{"formula": "hexagonal BaGaBO3F2", "sg": "No. 176", "xc": "r2SCAN meta-GGA", "bulk over shear modulus": 1.81, "longitudinal sound speed [km/s]": 5.16, "transverse sound speed [km/s]": 2.91, "mean sound speed [km/s]": 3.24, "Debye temperature [K]": 416, "minimum lattice thermal conductivity [W/(m K)]": 1.1}
{"formula": "monoclinic Cu2BO6N", "sg": "No. 5", "xc": "r²SCAN+U", "formation energy [eV per atom]": -1.07}
{"formula": "triclinic HfSiF8", "sg": "No. 2", "xc": "r²SCAN+rVV10", "volume [Å³ per atom]": 13.8}
{"formula": "Cccm SrGa2Te4(010) on P63/mmc InSe(0001)", "xc": "r²SCAN+rVV10 with HSE06 band edges", "valence offset (film less substrate) [eV]": 1.21, "conduction offset (film less substrate) [eV]": 0.930}
{"formula": "GaSe", "sg": "C2/m", "case": "P on Se's site, site 4i at 0.34 0 0.32", "xc": "r²SCAN+rVV10 with HSE06 band edges", "transition level above valence band (0/-1) [eV]": 0.48, "transition level below conduction band (0/-1) [eV]": 1.68}
{"formula": "tetragonal CuNi4Y2Ge3", "sg": "No. 115", "xc": "r2SCAN meta-GGA", "bulk modulus [GPa]": 135}
{"formula": "CaPb3", "sg": "Pm-3m", "case": "(110) surface", "xc": "r2SCAN meta-GGA", "work function [eV]": 3.61}
{"formula": "tetragonal Rh2YB2C", "sg": "No. 139", "xc": "r2SCAN meta-GGA", "vibrational free energy (50 K) [meV/atom]": 66, "vibrational free energy (100 K) [meV/atom]": 64, "vibrational free energy (200 K) [meV/atom]": 53, "vibrational free energy (298 K) [meV/atom]": 34, "vibrational free energy (600 K) [meV/atom]": -61, "vibrational free energy (1000 K) [meV/atom]": -242}
{"formula": "monoclinic Pd2Y2Si", "sg": "No. 15", "xc": "r2SCAN meta-GGA", "elastic constant (C46) [GPa]": 7.7}
{"formula": "monoclinic Co2Nb2Ti3", "sg": "No. 12", "xc": "r2SCAN meta-GGA", "magnetisation [T]": 0.048, "spin polarisation at Fermi level [%]": 7}
{"formula": "tetragonal PtRh4Fe", "sg": "No. 123", "xc": "r2SCAN meta-GGA", "calculated band gap [eV]": 0.00}
{"formula": "YGaBr", "sg": "P-3m1", "xc": "r²SCAN+rVV10", "field gradient Vzz (Y) [×10²¹ V/m²]": 1.98, "field gradient's asymmetry (Y)": 0.00, "field gradient Vzz (Ga) [×10²¹ V/m²]": -1.43, "field gradient's asymmetry (Ga)": 0.00, "quadrupole coupling size (Ga) [MHz]": 5.91, "highest NQR line (Ga) [MHz]": 2.96}
{"formula": "TlPaO3", "sg": "Pm-3m", "xc": "HSE06 hybrid DFT", "formation energy [eV per atom]": -2.83}
{"formula": "monoclinic ordered Mg0.5Cd0.5Se0.5Te0.5", "sg": "No. 9", "xc": "DFT (PBEsol)", "mean electronic relative permittivity": 6.512, "long-wavelength refractive index (mean over directions)": 2.552}
{"formula": "tetragonal ZnPd5S", "sg": "No. 123", "xc": "r2SCAN meta-GGA", "resistivity at 300 K (a) [μΩ cm]": 45, "resistivity at 300 K (c) [μΩ cm]": 31}
{"formula": "orthorhombic In3Cu3Ba", "sg": "No. 59", "xc": "r2SCAN meta-GGA", "unscreened plasma energy of free electrons [eV]": 4.15, "least unscreened plasma energy over polarisations [eV]": 3.20, "lowest plasmon [eV]": 11.11, "plasmonic quality −ε1/ε2 at 633 nm": 0.69, "sunlight absorbed by an opaque piece [%]": 33, "daylight through a 10 nm film [%]": 29}